Calculated properties

Q: What does r2SCAN give for Ti2InN MAX phase?
A: The ZPE-induced relative change in equilibrium volume is 0.62 % of volume, the equilibrium volume at 300 K is 14.46 A^3/atom, the theoretical density at a temperature of 300 K is 6.45 g/cm^3, the B_static is 149 GPa, the 0 K bulk modulus is 144 GPa and the 300 K bulk modulus is 140 GPa.
As measured, Ti2InN (P63/mmc) has a density of 6.54 g/cm³ (hexagonal, X-ray density).